ordered Ga0.5Al0.5P in P3m1, No. 156, biaxial ε_∥ = -2%, (0001) plane / GFN1-xTB (tight binding) / E_strained − E_unstrained: 8.933 meV per atom / average of the two in-plane principal stresses (tension taken as positive): -3.408 GPa
Mg5IrAu2 in Pbam, No. 55 / r²SCAN / width of the hyperbolic region: 0.00 eV / average imaginary part of the interband relative permittivity (800–2500 nm): 58
Hf6ON in R-3, No. 148, temperature: 1000, mass of: Hf, mass: 16.0 / Boltzmann equation in r2SCAN, with Hf's mass set to 16 (remark: without scattering by electrons; metallic, and in good metals electrons carry most of the heat; the lattice part leaves out scattering by electrons, so may be too high) / average lattice thermal conductivity at 1000 K (BTE, r2SCAN) with the atomic mass of one element changed: 8.75 W/m-K / largest principal value of the r2SCAN BTE lattice thermal conductivity tensor at 1000 K with the mass of one element artificially altered: 9.74 W/m-K / lattice thermal conductivity along the least conductive direction at 1000 K (BTE, r2SCAN, one element's atomic mass modified): 8.26 W/m-K / lattice thermal conductivity anisotropy κ_max/κ_min at 1000 K with one element's mass changed (BTE, r2SCAN): 1.18 / r2SCAN BTE isotope-pure κ_ph at T = 1000 K, averaged over directions, with one element assigned a different mass: 8.78 W/m-K / a-axis lattice thermal conductivity κ_lat at 1000 K with mass substitution on one element (r2SCAN, phonon BTE): 8.26 W/m-K
Ta4MoCr(110) surface in P4/mmm, No. 123, 11.2 Å slab / r2SCAN+rVV10 / density of states within about 0.2 eV of the Fermi energy: 0.867 states/eV per atom
spinel MgRh2O4 in Fd-3m, No. 227 / HSE06 / calculated electronic band gap: 3.1 eV
MnCrO4 in P2/c, No. 13 / HSE06 / calculated minimum vertical gap between the valence and conduction bands: 1.53 eV
K2CuNbSe4 in Fddd / r2SCAN+rVV10 / principal EFG component V_zz at the Se site: 9.17 ×10²¹ V/m² / EFG asymmetry (Se): 0.29
AgInGeTeS3 in P1 / r²SCAN / electron effective mass: 0.23 m0
C15 TiCr2, shear strain of +3.38% between the [001] and [110] directions / PET-OMat-S (machine-learned potential) / softest optical mode frequency at q = 0 (negative if unstable): 225.2 cm-1
ZrZn2Ge2 in Cmcm / r²SCAN / C11: 206 GPa / C12: 76.1 GPa / C13: 67.9 GPa / C22: 143 GPa / C23: 76.8 GPa / C33: 203 GPa
Cs2RbNbBr8 in P2/m, No. 10 / HSE06 / calculated electronic band gap: 1.1 eV
Sr4As2N in I4/mmm, No. 139 / HISS / calculated electronic band gap: 0.0 eV
beta-Ge3N4 in P6_3/m, No. 176, S replacing N, lattice site 6h, frac. coords 0.33 0.3 0.25, host decomposition products as atomic reservoirs / r2SCAN with HSE06 band edges (remark: further charges may be stable) / E_f(q = 0, E_F = E_VBM): 3.58 eV / E_f(q = -1, E_F = E_VBM): 8.08 eV
a-As45Se55 / r2SCAN+rVV10 (remark: a learned potential made the glass) / mass density: 4.424 g/cm3 / E: 15.233 GPa / mean coordination number (MCN): 2.450 / bond length averaged over all bonds: 2.438 angstrom / formation energy E_f: -0.024 eV atom⁻¹
Rb2K3NaF6 in C2/m, No. 12 / r2SCAN shifted to the HSE06 gap / refractive index in the long-wavelength limit: 1.40 / electronic contribution to the dielectric constant: 1.97 / optical constant n at 589 nm: 1.41 / long-wavelength Δn: 0.001 / birefringence at 589 nm: 0.001 / V_d: 96
HfO2(111) surface in Pbcn, No. 60 / r²SCAN / E_surf: 1.5 J m-2